Simulation summary

ordered AlSb0.125As0.875 [F-43m, cubic] by r2SCAN meta-GGA -> cell volume V 1515 Å³, number of atoms in the cell 64
ordered LiZn0.25Cd0.75As [P-43m, cubic] by PET-OMAD-S (machine-learned potential) -> unit cell volume 232.3 Å³, number of atoms in the cell 12
Zr2BC2 [Fmmm, orthorhombic] by PET-OMAD-S (machine-learned potential) -> unit cell volume 233.2 Å³, number of formula units Z 4
K3Rh6Ge2Sb4 [I4/mmm] by r2SCAN+rVV10 -> cell volume V (30 atoms) 701.7 Å³
NbRhAu [I4mm, tetragonal] by PET-OMat-S (machine-learned potential) -> unit cell volume 100.4 Å³, number of formula units Z 2
VIn4 [Im-3m, cubic] by mBEEF -> unit-cell volume (10 atoms) 252.1 Å³, volume per atom 25.21 Å³
TaCo4Zn3 [I4/mmm, tetragonal] by r2SCAN meta-GGA -> volume of the unit cell 197.8 Å³, number of formula units Z 2
anduoite (ruthenium diarsenide) by DFT (PBEsol) -> unit cell volume (Z = 2) 99.43 Å³
AuZn5 [P-62m, hexagonal] by r2SCAN+SOC -> volume of the conventional unit cell 86.76 Å³, number of atoms in the cell 6
Ti8ZnPt3 [C2/m, monoclinic] by SOGGA -> unit cell volume (24 atoms) 369.1 Å³, volume per atom 15.38 Å³
Ni2AuCu [P4/mmm, tetragonal] by DFT (PBEsol) -> unit cell volume (Z = 1) 49.05 Å³
TaNbPd12Zn2 [I4/mmm, tetragonal] by SOGGA -> volume of the conventional unit cell 461.9 Å³, number of formula units Z 2
ZrSnSe3Te [P3m1, trigonal] by rVV10 -> unit cell volume 169.5 Å³, number of atoms in the cell 6, volume per atom 28.25 Å³
Pb6SnSe7 [R-3m, rhombohedral] by r2SCAN meta-GGA -> unit cell volume (hexagonal axes, Z = 3) 1225 Å³, volume per atom 29.16 Å³
HoThAsSe [R3m, rhombohedral] by r2SCAN meta-GGA -> unit cell volume (hexagonal axes, Z = 3) 303.1 Å³
InAl3As3Bi [P3m1] by PET-OMat-S (machine-learned potential) -> unit cell volume 218.7 Å³, number of formula units Z 1
ZnIn2GeO6 [P-3m1, trigonal] by r2SCAN+D3(BJ)-ATM -> unit cell volume (10 atoms) 124.4 Å³, volume per atom 12.44 Å³
Zr3C2N [I4/mmm, tetragonal] by r2SCAN-L -> volume of the conventional unit cell (12 atoms) 153.0 Å³
AgSn2As3 [Cc, monoclinic] by B3LYP -> unit cell volume (24 atoms) 705.4 Å³
NaInS2 [P3m1, trigonal] by HSE06 hybrid DFT -> unit cell volume 92.67 Å³, number of formula units Z 1
SrPd2ZnAl [I-4m2, tetragonal] by DFT-LDA -> volume of the conventional unit cell (10 atoms) 188.2 Å³, volume per atom 18.82 Å³
Mg2Cd2ZnSe5 [Imm2] by PET-MAD-S 1.6 (machine-learned potential) -> unit cell volume 529.9 Å³, number of formula units Z 2, volume per atom 26.50 Å³
RbBa2ReO6 [P21/c, monoclinic] by r2SCAN meta-GGA -> unit cell volume (20 atoms) 343.4 Å³
Ir7Sn [Fm-3m, cubic] by SevenNet-0 (machine-learned potential) -> unit cell volume 485.4 Å³, number of atoms in the cell 32